First-principles data

Calculations on Nb2Mn3Ge (space group P63/mmc) with r2SCAN meta-GGA yield a formation energy of -0.24 eV/atom. With r2SCAN+DMFT at 600 K with a fixed double counting, paramagnetic, we obtain for cubic IrFe3Ti2Si2 (space group Pn-3m) (double counting: fixed, bands: r2scan, kelvin: 600) a DMFT gap in the paramagnetic phase of 0.0 eV, a maximum single-axis long-lived local moment of the paramagnetic phase from DMFT of 0.48 μB and a largest equal-time local moment along one axis in DMFT of 1.64 μB.